Computed values

HSE06 run on In3UCl7 (Cm) finished: calculated minimum direct band gap = 2.19 eV
PET-OMat-S (machine-learned potential) run on MoIrGeSi (P4mm) finished: heat of formation = -0.14 eV atom⁻¹
r2SCAN+rVV10 run on Zn2GeTe4 (I-4), V_{Te}^0 finished: total magnetic moment difference (cell with one vacancy minus perfect cell) = 0.00 Bohr magnetons
r2SCAN with HSE06 band edges run on Zn2GeSiP4 (I-4), As on Si's site finished: PL band width W(300 K) for hole capture by the 0 state = 0.25 eV
r²SCAN run on Ti12Zn3Ga intermetallic (P4/mmm) finished: mean atoms-in-molecules (AIM) charge on Ti = 0.54 e, mean atoms-in-molecules (AIM) charge on Zn = -1.60 e, mean atoms-in-molecules (AIM) charge on Ga = -1.72 e
HSE06 run on mercury beryllium telluride (HgBeTe2) (I-42d), substitutional vanadium on the mercury site finished: (+1/0) defect level above the top of the valence band = 0.28 eV, (+1/0) defect level below the bottom of the conduction band = 1.62 eV
r2SCAN+D4 run on Cs2SeI4 (I4/mmm) (remark: doubtful) finished: directional harmonic mean hole mass ⟨1/mh*⟩⁻¹ = 4.763 mₑ
r2SCAN+U run on sodium cadmium chromium fluoride (NaCd2CrF8) (Cmmm) finished: zz component of the Cr electric-field-gradient tensor in its principal axis system = 2.30 ×10²¹ V/m², Cr quadrupolar asymmetry parameter ηQ = 0.39, abs(CQ) for Cr = 8.34 MHz, highest NQR transition frequency for Cr = 4.27 MHz
HSE06 run on neodymium protactinium carbide (NdPaC2) (R-3m) finished: mean atomic volume = 17.7 Å3/atom
r²SCAN run on LaMgIn2Al intermetallic (I-4m2) finished: interband imaginary permittivity ε″ at 0.5 eV = 57, interband imaginary permittivity ε″ at 0.75 eV = 33, interband imaginary permittivity ε″ at 1 eV = 37, interband imaginary permittivity ε″ at 1.25 eV = 28, interband imaginary permittivity ε″ at 1.5 eV = 22, interband imaginary permittivity ε″ at 2 eV = 27
r²SCAN run on ZnC4N6 (Pnma), Zn 2p core level, reference: zinc, in space group 194 finished: binding energy below the valence band edge = 1020.24 eV, core-level shift (CLS) = -1.56 eV, core-level binding energy shift due to initial-state effects = -3.68 eV, screening contribution to the core-level shift = 2.12 eV
r2SCAN+rVV10 run on C2H5KN3O4PS (P-1) finished: mean atoms-in-molecules (AIM) charge on S = -1.11 e
r²SCAN run on MnPd4Pt intermetallic (P2/m) finished: zz component of the Mn electric-field-gradient tensor in its principal axis system = 2.62 ×10²¹ V/m², Mn quadrupolar asymmetry parameter ηQ = 0.46, abs(CQ) for Mn = 20.9 MHz, highest NQR transition frequency for Mn = 6.04 MHz
r2SCAN+rVV10 run on Sc4Bi2SbTe (P2/m) finished: unscreened free-electron (Drude) plasma energy = 3.36 eV, lowest-energy plasmon = 15.77 eV, absorptance averaged over the solar spectrum in the opaque limit = 58 %, visible light transmittance of a 10 nm film = 31 %, spectral width of the hyperbolic regime = 0.00 eV, ⟨ε2^inter⟩ (800–2500 nm) = 9.8
GGA-PBEsol run on cesium mercury fluoride (Cs2HgF6) (Fm-3m) finished: heat of formation = -1.81 eV atom⁻¹
r²SCAN run on ZrMn4Al8 intermetallic (I4/mmm), (110) surface plane, 2 Mn termination above 2 Al and, on the other side, 2 Al termination above 2 Al and ZrMn2 finished: mean surface excess energy per unit area = 1.81 J m⁻², mean tensile surface stress τ (in-plane average) = 1.3 N/m